First-principles data

Crystal & Symmetry & System & Functional & Result & observed \\
\hline
monoclinic FeGaO$_{4}$ & #14 & on the lattice of RuGaO4 & r2SCAN & electronic density of states near the Fermi level (within about 0.4 eV) 0.187 states/eV per atom; spin polarization near the Fermi level -24.29 %; maximum local spin moment 2.555 μ_B & - \\
trigonal ZnS & #156 & - & r2SCAN & K$_{0}$ 78 GPa & ZnS (sphalerite, F-43m): bulk modulus 76.5 GPa (isothermal) \\
tetragonal Ni$_{5}$Pd$_{4}$ & #139 & - & r2SCAN & ρλ along the worst axis 7.58 ×10⁻¹⁶ Ω m²; transport spin polarization P$_{t}$ 36 % & - \\
rhombohedral MgAgBi & #160 & - & r2SCAN+rVV10 & D(E$_{F}$) with spin-orbit interaction 0.23 per eV per atom & - \\